First-principles data

* RaW(PO4)2 [C2/m, #12]: r2SCAN+U unit cell volume 353.0 Å³, number of formula units Z 2, volume per atom 14.71 Å³
* magnesium scandium oxide (MgSc2O) [R-3m, #166]: DFT-PBEsol unit cell volume (hexagonal axes, 12 atoms) 202.2 Å³
* indium aluminum arsenide (In4AlAs5) [Cm, #8]: PET-OMat-S (machine-learned potential) unit cell volume 567.2 Å³, number of formula units Z 2
* Zn3WN4 [Pmn21]: r2SCANh unit cell volume (16 atoms) 194.4 Å³
* Ca2SeTe [P4/mmm]: DFT-r2SCAN unit cell volume 118.2 Å³, number of formula units Z 1
* V-Sn compound VSn [I4/mmm, #139]: PET-OMAD-S (machine-learned potential) unit cell volume (Z = 4) 150.1 Å³
* Sb2GaPAs2 [Imm2, #44]: DFT-PBEsol unit cell volume 292.5 Å³, number of atoms in the cell 12
* Rh-Au compound RhAu [I41/amd, #141]: MACE-MPA-0 (machine-learned potential) unit cell volume 127.7 Å³, number of atoms in the cell 8
* ordered In0.5Al0.5Br2 [P-1, #2]: rev-vdW-DF2 unit cell volume (6 atoms) 177.4 Å³
* CuAg4Al4 [I4/mmm]: EAM (force field) unit cell volume (Z = 2) 292.3 Å³
* TiSi3O8 [C2/m, #12]: CHGNet 0.3.0 (machine-learned potential) unit cell volume (Z = 2) 207.2 Å³
* uranium tungsten oxide (UWO6) [C2/c, #15]: DFT-r2SCAN unit cell volume (32 atoms) 499.5 Å³
* MnGeTe3 [R-3, #148]: DFT-r2SCAN unit cell volume (hexagonal axes) 892.2 Å³, number of formula units Z 6
* rocksalt BaTe: DFT (LDA) unit cell volume 325.0 Å³, number of formula units Z 4
* Os [P63/mmc]: vdW-DF-cx unit cell volume (2 atoms) 28.04 Å³
* MgPdAgIn [F-43m]: DFT (LDA) unit cell volume (16 atoms) 268.7 Å³
* Zr2Ta2WRe [C2/m]: DFT-r2SCAN unit cell volume (12 atoms) 228.5 Å³
* HfV6Ge6 [P6/mmm]: PET-MAD-S 1.6 (machine-learned potential) unit cell volume 194.8 Å³, number of formula units Z 1
* magnesium zinc mercury telluride (MgZnHg2Te4) [I-4, #82]: DFT-PBE unit cell volume 554.1 Å³, number of formula units Z 2, volume per atom 34.63 Å³
* Bi2SeS2 [R-3m, #166]: r2SCAN+rVV10 unit cell volume (hexagonal axes) 407.9 Å³, number of atoms in the cell 15
* lanthanum yttrium nitride (La3YN4) [Pm-3m, #221]: PET-OMat-S (machine-learned potential) unit cell volume (Z = 1) 142.1 Å³, volume per atom 17.77 Å³
* NaCl-type TlBr: DFT-PBEsol unit cell volume 281.9 Å³, number of formula units Z 4
* Co-Ru compound Co2Ru [Fd-3m, #227]: DFT-r2SCAN unit cell volume 288.7 Å³, number of formula units Z 8, volume per atom 12.03 Å³
* Ag2CdSnS3Se [Cm]: DFT (LDA) unit cell volume 381.8 Å³, number of formula units Z 2